DFT results

[PBEsol] Mg2Cd2S3Te (space group R3m, rhombohedral): conventional cell volume (hexagonal axes) = 624.7 Å³, number of atoms in the cell = 24
[PET-OMat-S (machine-learned potential)] Cu (space group Fm-3m): conventional cell volume (4 atoms) = 47.13 Å³
[r²SCAN+rVV10] Y5Se2S5 (space group C2/m, monoclinic): conventional cell volume = 565.2 Å³, number of atoms in the cell = 24, volume per atom = 23.55 Å³
[r2SCAN] tantalum gold carbide (Ta6Au7C4) (space group R-3m, rhombohedral): conventional cell volume (hexagonal axes) = 754.8 Å³, number of formula units Z = 3, volume per atom = 14.80 Å³
[LDA] CsKAs2O4 (space group C2, monoclinic): conventional cell volume = 300.4 Å³, number of formula units Z = 2
[MACE-MPA-0 (machine-learned potential)] cadmium mercury sulfide (CdHgS2) (space group P4/mmm, tetragonal): conventional cell volume = 85.97 Å³, number of formula units Z = 1
[WC] Ga4SbP3 (space group P-43m, cubic): conventional cell volume (8 atoms) = 179.3 Å³
[PBEsol] Li4MgGeO4 (space group C2/m, monoclinic): conventional cell volume (20 atoms) = 185.9 Å³